Simulation summary

r2SCAN+U gives Ba4CrTa3O12 in No. 229 a magnetic moment per atom of 0.1 μB/atom.
r²SCAN gives Zr5TlC4Sb in No. 160 a magnetic moment per atom of 0.0 μB/atom.
r2SCAN+U predicts that CoP3O9 in No. 56 has a magnetic moment per atom of 0.0 μB/atom.
r2SCAN+U gives K3ZnNi2F9 in No. 164 a magnetic moment per atom of 0.0 μB/atom.
rev-vdW-DF2 gives CoMo3 in No. 12 a magnetic moment per atom of 0.3 μB/atom.
PBEsol+SOC gives Sr2OsBiO6 in No. 148 (keeping the Ba2OsBiO6 lattice) a magnetic moment per atom of 0.3 μB/atom.
DFT-LDA gives Ba2IrCuO6 in No. 87 (remark: doubtful) a magnetic moment per atom of 0.0 μB/atom.
r²SCAN predicts that Ti2NbIn in No. 123 has a magnetic moment per atom of 0.0 μB/atom.
HSEsol gives PtNi8 in No. 139 a magnetic moment per atom of 0.8 μB/atom.
r²SCAN gives V2Ni3 in No. 63 a magnetic moment per atom of 0.0 μB/atom.
r2SCAN+U gives Cs3TiF6 in No. 71 a magnetic moment per atom of 0.1 μB/atom.
HSE gives Sc2FeCo3 in No. 166 (+0.8% (0001) biaxial strain) a magnetic moment per atom of 0.9 μB/atom.
r2SCAN+U gives HgV2(P2O7)2 in No. 2 a magnetic moment per atom of 0.2 μB/atom.
r2SCAN+rVV10 predicts that NpBrCl4 in No. 2 has a magnetic moment per atom of 0.3 μB/atom.
r2SCAN+U predicts that BaEu2Mn2O7 in No. 63 has a magnetic moment per atom of 1.7 μB/atom.
r2SCAN+U gives Li-aegirine (LiFeSi2O6) in No. 15 a magnetic moment per atom of 0.0 μB/atom.
GGA-PBEsol gives ScAgCu2F8 in I-4 (+3.6% biaxial strain in the (001) plane) a magnetic moment per atom of 0.2 μB/atom.
r2SCAN+rVV10 predicts that Co3AsP in No. 62 has a magnetic moment per atom of 0.0 μB/atom.
PBEsol+SOC predicts that Tl2VF6 in No. 225 has a magnetic moment per atom of 0.1 μB/atom.
DFT-LDA predicts that UAl3 in No. 221 (+1.5% uniaxial strain parallel to [001]) (remark: not the ground state) has a magnetic moment per atom of 0.5 μB/atom.
r2SCAN+U predicts that BaFeSi4O10 in No. 129 has a magnetic moment per atom of 0.2 μB/atom.
r2SCAN+U+rVV10 predicts that Cu2TiO4 in P2/m has a magnetic moment per atom of 0.0 μB/atom.
r²SCAN gives Ru2AlGeSi in No. 123 a magnetic moment per atom of 0.0 μB/atom.
HSE predicts that LiNiMnO4 in No. 74 has a magnetic moment per atom of 0.6 μB/atom.
GGA-PBEsol gives Nb3Co3GeSi2 in No. 174 a magnetic moment per atom of 0.1 μB/atom.
r²SCAN gives Li6CuF12 in No. 148 a magnetic moment per atom of 0.1 μB/atom.
r2SCAN+U predicts that SrLaMnTaO6 in No. 4 has a magnetic moment per atom of 0.0 μB/atom.
r²SCAN gives NbVFe2 in No. 123 a magnetic moment per atom of 0.6 μB/atom.
TASK gives Ti2CuPd5 in I4/mmm (-3.6% biaxial strain in the (001) plane, other dimensions held) a magnetic moment per atom of 0.1 μB/atom.
HSE gives La2MgPdO6 in No. 14 a magnetic moment per atom of 0.0 μB/atom.
r²SCAN predicts that TbCr4Al8 in No. 139 (remark: 4f moments left out) has a magnetic moment per atom of 0.0 μB/atom.
HSEsol gives BaYZrN3 in C2/c a magnetic moment per atom of 0.0 μB/atom.